Simulation summary

When Cs₃La₂ErTe₆ in C2/m, no. 12 is calculated with r²SCAN+rVV10 shifted to the HSE06 gap, the refractive index at 589 nm normal to the ab plane is 2.56, the refractive index along the b axis at 589 nm is 2.76 and the refractive index na at 589 nm is 2.77.
When La₂CoTi₃O₁₀ in I4̄m2, no. 119 is calculated with r²SCAN+U, the nearest-neighbour Ti–O distance is 1.79 Å, the nearest-neighbour Co–O distance is 2.06 Å and the nearest-neighbour La–O distance is 2.50 Å.
We ran r²SCAN+rVV10 on amorphous InAsS (atomic ratio In:As:S = 15:27:58) (remark: a learned potential made the glass) and found that its average As Born effective charge Z* is 1.87 e, its average In Born effective charge Z* is 3.22 e and its average S Born effective charge Z* is -1.71 e.
We ran r2SCAN on Cr6C3N in C2/m and found that its shear modulus G is 136 GPa, its E is 327 GPa, its Poisson's ratio is 0.20, its calculated density is 6.42 g cm⁻³, its hydrostatic bulk modulus is 182 GPa and its A^U is 0.69.
When WMoPt₂ in P4/mmm, no. 123 (lattice fixed to that of WMoRh₂) is calculated with LDA, the electronic density of states near the Fermi level (within about 0.2 eV) is 0.959 states/eV per atom and the mean Fermi velocity ⟨vF⟩ is 3.838 10⁵ m/s.
We ran r2SCAN on Ba₃Ti₃O₆(BO₃)₂ in P31m, no. 157 and found that its shear modulus G is 48 GPa and its E is 128 GPa.
When YF₃ in P6₃/m, no. 176 is calculated with r2SCAN, the upper limit of the phonon spectrum is 483 cm-1, the maximum ωLO(Γ) is 483 cm-1, the average phonon frequency ⟨ω⟩ is 281 cm-1, the Debye temperature from the first moment of the phonon density of states is 538 K, the maximum phonon gap is 30 cm-1 and the zero-point energy (ZPE) is 52.2 meV atom⁻¹.
We ran r²SCAN+U on K₃LiPu₂O₉ in P3̄m1, no. 164 and found that its average Bader volume per K atom is 17.7 Å^3, its average Bader volume per Li atom is 3.5 Å^3, its average Bader volume per Pu atom is 13.0 Å^3 and its average Bader volume per O atom is 15.0 Å^3.
We ran r2SCAN on Na₂UTi₂S₆ in C2/m, no. 12 and found that its average volume per atom is 21.6 Å³/atom.
When Sr₂GdUO₆ in Fm3̄m, no. 225 is calculated with r²SCAN+U shifted to the HSE06 gap, the E_onset (direct absorption, α = 10/μm) is 5.45 eV, the optical absorption coefficient for vertical transitions at a wavelength of 589 nm is 0.00 per μm and the ideal solar conversion efficiency of a 0.5 micron thick PV cell without phonon-assisted absorption is 0.1 %.
When amorphous GeSiTe (atomic ratio Ge:Si:Te = 27:42:31) is calculated with r²SCAN+rVV10 (remark: a learned potential made the glass; this method failed its lab check; its conductivities tend to be low), the Allen-Feldman thermal conductivity at room temperature is 0.188 W m⁻¹ K⁻¹ and the thermal diffusivity (300 K) is 0.136 mm²/s.
When a Sr₂Cu₃O₄Cl₂(1 0 3) slab in I4/mmm, no. 139 (Cu termination above O₂Cl, from the bulk band edges) is calculated with r2SCAN, the surface IP is 3.76 eV.
When Y₂NiRuO₆ in P2₁/c, no. 14 is calculated with r²SCAN+U, the density of states effective mass for electrons is 10 m_0, the effective density of states in the conduction band at room temperature is 8.3e+20 cm⁻³, the energy offset of the next same-spin conduction band is 0.00 eV, the energy separation to the opposite-spin conduction band minimum is 1.34 eV, the hole mass is 3.1 m_0 and the hole DOS mass mdh is 3.2 m_0.
We ran r2SCAN on Sc₂ZrZn₈ in Immm, no. 71 and found that its average Bader volume per Sc atom is 11.4 Å^3, its average Bader volume per Zr atom is 16.9 Å^3 and its average Bader volume per Zn atom is 17.4 Å^3.
When Rb₃ScNb₂O₈ in P3̄m1, no. 164 is calculated with HSE06, the calculated direct band gap is 5.76 eV and the calculated Eg^SOC is 5.59 eV.
When Ba₂Nd₂Fe₄O₁₁ in Cmmm, no. 65 is calculated with r²SCAN+U, the single-crystal elastic constant C44 is 80.5 GPa, the single-crystal elastic constant C55 is 118 GPa and the single-crystal elastic constant C66 is 78.4 GPa.